Calculated properties

When As vacancy in Li3Mg3SbAs2 in Imm2 is calculated with a hydrogen-like model (on r2SCAN+rVV10's band mass) (remark: a hydrogen-like estimate), the donor level below the CBM (HSE06) is 0.03 eV.
When H at an interstitial site in cubic boron arsenide is calculated with the study of a defect in HSE06 (with r2SCAN's lattice and size correction), the donor level below the CBM (HSE06) is 1.07 eV, the defect acceptor charge transition level (CTL) relative to EV from the HSE06 hybrid functional is 1.11 eV and the deepest defect level from the nearest band edge (HSE06) is 0.76 eV.